Within DFT (PBEsol), AlB₃N₄ (space group Cm) is found to have an electron effective mass of 0.47 m_0.

Within DFT (LDA), Al₂PAs (space group R3m) is found to have an electron effective mass of 0.31 m_0.

Within r2SCAN+rVV10, HgZnSSe (space group R3m) (remark: doubtful: the gap is so narrow that the bands may be inverted) is found to have an electron effective mass of 0.04 m_0.

Within PBE+D3(BJ), SnSiO₄ (space group P2₁) is found to have an electron effective mass of 0.53 m_0.

rock-salt strontium monosulfide (+3% shear strain between [001] and [110]) was studied in PBE+D3 (remark: doubtful), where its electron effective mass equals 0.41 m_0.

Within DFT (PBEsol), zinc-blende boron monoarsenide (+3% biaxial strain in the (001) plane, other dimensions held) is found to have an electron effective mass of 0.30 m_0.

Within r2SCAN+rVV10, alpha-B (space group R-3m) (-3% biaxial strain in the (0001) plane) (remark: doubtful) is found to have an electron effective mass of 0.93 m_0. When unstrained B (β-rhombohedral, R-3m) is measured, the electron mass is 4.5 m_e.

wurtzite aluminium nitride (space group P6₃mc) (at 3 GPa) was studied in mBJ, where its electron effective mass equals 0.34 m_0.

rock-salt barium monosulfide (space group Fm3̄m) (-1.5% biaxial strain in the (111) plane) was studied in DFT (PBE), where its electron effective mass equals 0.42 m_0.

NaSbF6 (space group Fm-3m) was studied in DFT (PBEsol), where its electron effective mass equals 0.88 m_0.

CaBe₂P₂ (space group P3̄m1) was studied in WC, where its electron effective mass equals 0.42 m_0.

An atomically thin sheet of W₂Mo₂S₅Se₃ (+3.6% uniaxial strain in its plane, at right angles to a shortest lattice vector) was studied in GFN1-xTB (tight binding), where its electron effective mass equals 0.50 m_0.

Within DFT (PBE), YSc6InN8 (space group C2/m) (+1.6% uniaxial strain along [001]) is found to have an electron effective mass of 0.28 m_0.

Within DFT (PBE), InGaB₂N₄ (space group I4̄) is found to have an electron effective mass of 0.41 m_0.

zinc-blende ZnSe (at 1 GPa) was studied in PBE+D3(BJ), where its electron effective mass equals 0.10 m_0. Experiment gives ZnSe (F-43m) at ambient pressure an electron mass of 0.16 m_e (298 K, density-of-states).

Within GLLB-SC, InAlP₂ (space group P3m1) (+0.8% biaxial strain in the (0001) plane) is found to have an electron effective mass of 0.37 m_0.

Ca₄SO₃ (space group Pm3̄m) was studied in DFT (PBEsol), where its electron effective mass equals 0.49 m_0.

fluorite-type strontium dichloride was studied in rSCAN, where its electron effective mass equals 0.39 m_0.

Within vdW-DF-cx, wurtzite MgS (space group P63mc) is found to have an electron effective mass of 0.26 m_0.

Within revPBE, alpha-germanium(II) telluride (-2% biaxial strain in the (0001) plane) is found to have an electron effective mass of 0.36 m_0.

K2ClBr (space group C2/m) (+6.75% shear strain between [100] and [010]) was studied in WC, where its electron effective mass equals 0.41 m_0.

SnPtSe₂S₂ (space group Cm) (1 + 1 superlattice) was studied in rev-vdW-DF2, where its electron effective mass equals 0.36 m_0.

AgBiS₂ (silver bismuth sulphide) (space group R3̄m) was studied in DFT (LDA) (remark: doubtful: the gap is so narrow that the bands may be inverted), where its electron effective mass equals 0.26 m_0.

MgZn3O4 (space group Amm2) (-1% uniaxial strain along [100]) was studied in DFT (PBE), where its electron effective mass equals 0.22 m_0.